Calculated properties

cubic Cu1 In1 Rh1 Zr1 (F4̄3m, no. 216), (110) facet, 6.8 Å thin film / hybrid DFT (HSE06) / workfunction 4.0 eV
tetragonal Ir2 Ti3 W1 (P4/mmm, no. 123), (110) facet, 8.8 Å thin film / DFT (PBEsol) / workfunction 4.5 eV
Au5In2Sb2 (P-3m1), (10-11) surface, 13.7 Å film / DFT (r2SCAN) / workfunction 4.6 eV
tetragonal O5 Sr2 Ti2 (P4/mmm, no. 123), (001) facet, top layer a half layer of Sr, then 2 O / DFT (r2SCAN) / workfunction 2.8 eV
weberite-type Ag₂Te₂O₇, (110) facet, top layer O, then 2 O / DFT (r2SCAN) / workfunction 5.9 eV
Y3Sc7 (C2/m), (010) surface, 4.7 Å film / r2SCAN+rVV10 / workfunction 2.8 eV
hexagonal Be3 Mn2 Zr1 (P6/mmm, no. 191), (112̄1) facet / DFT (r2SCAN) / workfunction 4.4 eV
FeCo3Ga2 (P4/mmm), (110) surface / DFT (r2SCAN) / workfunction 4.8 eV
hexagonal Hf1 Mo1 P1 (P6̄2m, no. 189), (0001) facet, top layer Mo₃P₂, then Hf₃P / DFT (r2SCAN) / workfunction 4.1 eV
delafossite CuGaO2 (R-3m), (10-10) surface, 5.1 Å film / DFT (r2SCAN) (remark: doubtful) / workfunction 5.0 eV
trigonal Pt2 Re1 (P3̄m1, no. 164), (011̄2) facet / DFT-LDA / workfunction 5.3 eV
tetragonal Co2 Ge2 Mg1 (I4/mmm, no. 139), (105) facet, spin-restricted / DFT (r2SCAN) / workfunction 4.1 eV